First-principles data

| Formula | Symmetry | Theory | Result |
|---|---|---|---|
| Al5Ga2N7 | R3m | DFT-PBEsol | cell volume V (hexagonal axes, 42 atoms) 450.9 Å³ |
| La2AsTe | P4/mmm | DFT-PBEsol | volume of the unit cell 122.3 Å³; number of atoms in the cell 4 |
| CaPd3Ti4O12 | Im-3 | DFT (r2SCAN) | unit cell volume (Z = 2) 420.8 Å³ |
| Mn2Ir4GaAl | P4/mmm | MACE-MPA-0 (machine-learned potential) | cell volume 111.7 Å³; number of formula units Z 1; volume per atom 13.97 Å³ |
| RhCuIn3 | I4mm | BEEF-vdW | cell volume (Z = 2) 198.3 Å³ |
| C15 ZrNi2 | - | DFT (r2SCAN) | cell volume (Z = 8) 330.8 Å³ |
| LuMg3 | Pm-3m | DFT (r2SCAN) | unit cell volume 96.81 Å³; number of atoms in the cell 4 |
| Sc2SnSe2S2 | Cm | DFT (LDA) | unit cell volume (Z = 2) 327.6 Å³ |
| Al7P6Sb | Cm | PET-OMAD-S (machine-learned potential) | conventional cell volume (Z = 2) 601.0 Å³; volume per atom 21.46 Å³ |
| A15 Cr3Rh | Pm-3n | hybrid DFT (HSE06) | unit cell volume 95.25 Å³; number of formula units Z 2 |
| TiTaGe | P4/nmm | DFT (r2SCAN) | volume of the conventional unit cell 102.2 Å³; number of formula units Z 2 |
| TiTaAl4 | Amm2 | hybrid DFT (HSE06) | unit cell volume 189.4 Å³; number of formula units Z 2 |